First-principles data

## C₁₀H₈Br₂CdCl₂N₂ (space group P2₁/c)
r2SCAN+rVV10 results
Pugh's ratio B/G: 2.90
longitudinal acoustic velocity: 3.03 km/s
shear-wave speed cs: 1.47 km/s
average sound speed v_avg: 1.66 km/s
Debye temperature (ΘD): 211 K
minimum lattice thermal conductivity κ_min: 0.61 W m⁻¹ K⁻¹

## MnBi₃Ag₃Se₈ (space group R3̄m)
r2SCAN+rVV10 results
remark: metallic, and in good metals electrons carry most of the heat
Pugh's ratio B/G: 2.76
longitudinal acoustic velocity: 3.38 km/s
shear-wave speed cs: 1.67 km/s
average sound speed v_avg: 1.88 km/s
Debye temperature (ΘD): 191 K
minimum lattice thermal conductivity κ_min: 0.44 W m⁻¹ K⁻¹